Computed values

Calculations on Al2Cu3ScSe6 [C2, monoclinic] with PET-OMat-S+D3(BJ) (machine-learned potential) yield a cell volume of 496.9 Å³ and a number of formula units Z of 2.
Calculations on CaRu3Ta2 [P4/mmm, tetragonal] with r2SCAN yield a volume of the conventional unit cell of 103.0 Å³, a number of formula units Z of 1 and a volume per atom of 17.16 Å³.
With r2SCAN, we obtain for Rh2Si2U [I4/mmm, tetragonal] a unit cell volume (Z = 2) of 164.3 Å³.
With r2SCAN+rVV10, we obtain for InSbSe [Pnma, orthorhombic] a volume of the unit cell of 354.1 Å³ and a number of atoms in the cell of 12.
With MACE-MPA-0 (machine-learned potential), we obtain for AgLiO4S [I-4, tetragonal] a conventional cell volume of 207.6 Å³ and a number of formula units Z of 2.
Calculations on BiGeScSe2Y3 [Pm, monoclinic] with HSE03 yield a unit cell volume of 203.0 Å³, a number of formula units Z of 1 and a volume per atom of 25.37 Å³.
With PET-OMat-S+D3(BJ) (machine-learned potential), we obtain for Ga4SSe3 [P3m1, trigonal] a unit cell volume (8 atoms) of 189.5 Å³.
Calculations on AlB3P4 [Imm2] with PBE+D3(BJ) yield a unit cell volume (Z = 2) of 268.7 Å³.
Calculations on IrSn4 [P4/nbm] with PET-OMAD-S (machine-learned potential) yield a unit cell volume (10 atoms) of 226.4 Å³.
Calculations on HfSSe [P2/m] with PBE+D3(BJ) yield a volume of the conventional unit cell (6 atoms) of 137.7 Å³.
With PET-OMAD-S+D3(BJ) (machine-learned potential), we obtain for Ag2S3Si [Cc, monoclinic] a volume of the unit cell (Z = 4) of 472.5 Å³ and a volume per atom of 19.69 Å³.
With MACE-MPA-0 (machine-learned potential), we obtain for AuNiSn8 [C222, orthorhombic] a unit-cell volume (Z = 2) of 494.3 Å³.
With PET-MAD-S 1.6+D3(BJ) (machine-learned potential), we obtain for Al4SSe2Te [Pm, monoclinic] a volume of the conventional unit cell (8 atoms) of 207.3 Å³.
Calculations on TcNiSi2 [P21] with r2SCAN yield a unit cell volume (Z = 4) of 197.3 Å³.
Calculations on Cu [Fd-3m] with EAM (force field) yield a volume of the unit cell (24 atoms) of 305.5 Å³ and a volume per atom of 12.73 Å³.
Calculations on BiO8RbSe2 [R-3, rhombohedral] with r2SCAN yield a unit-cell volume (hexagonal axes, Z = 3) of 604.8 Å³.
With r2SCAN, we obtain for BaMgTe2 [P4/mmm] a volume of the unit cell of 147.0 Å³ and a number of atoms in the cell of 4.
With MS1, we obtain for CaN2Nb2O4Sr [I4mm, tetragonal] a cell volume of 284.3 Å³, a number of atoms in the cell of 20 and a volume per atom of 14.22 Å³.
Calculations on AsFeMnTe [Pmm2, orthorhombic] with r2SCAN+rVV10 yield a cell volume of 94.32 Å³ and a number of formula units Z of 1.
Calculations on Cd2HfO4 [C2/m] with r2SCAN yield a cell volume of 189.6 Å³ and a number of atoms in the cell of 14.
Calculations on MoNbTa [Imma, orthorhombic] with PBEsol yield a unit cell volume (12 atoms) of 208.6 Å³.
Calculations on CaMgS2 [P4/mmm] with PBEsol yield a volume of the unit cell of 80.56 Å³ and a number of atoms in the cell of 4.
Calculations on Ge7Se [Cmcm] with HSE06 yield a volume of the unit cell of 768.0 Å³ and a number of atoms in the cell of 32.
Calculations on Lu3Pb7 [Cmmm] with HSE06 yield a volume of the unit cell of 556.8 Å³ and a number of atoms in the cell of 20.
With HSE06, we obtain for Sr5CaGe2O2 [I4/mmm] a volume of the conventional unit cell of 498.9 Å³ and a number of atoms in the cell of 20.
With r2SCAN, we obtain for Mo15RuW16 [Immm, orthorhombic] a conventional cell volume (Z = 2) of 1006 Å³.
Calculations on BaIn2Pt2 [I4/mmm, tetragonal] with r2SCAN yield a conventional cell volume of 242.8 Å³ and a number of formula units Z of 2.
With r2SCAN, we obtain for CuGaS2 [P4/mmm] a unit cell volume (4 atoms) of 62.69 Å³.
With r2SCAN, we obtain for CuO5Sb2Sr [P-1, triclinic] a volume of the unit cell of 1125 Å³ and a number of formula units Z of 8.
With MACE-MPA-0 (machine-learned potential), we obtain for L12 trititanium aluminide [Pm-3m, cubic] a cell volume V (Z = 1) of 66.50 Å³.
With r2SCAN, we obtain for Ga7Pd3 [Im-3m, cubic] a cell volume V of 676.8 Å³ and a number of atoms in the cell of 40.
With LDA, we obtain for C3NbTaTi [P-3m1, trigonal] a unit cell volume of 125.0 Å³ and a number of formula units Z of 2.